Calculated properties

YFeIr [Cmcm] / r2SCAN / mean atomic volume 17.3 A^3/atom
ScICl [P-1] / rev-vdW-DF2 (remark: doubtful: a label or description may not fit the structure that was computed) / density of states N(E) averaged over approximately E_F ± 0.4 eV 0.762 states/eV per atom / ΔE relative to the C2/m configuration -0.101 meV/atom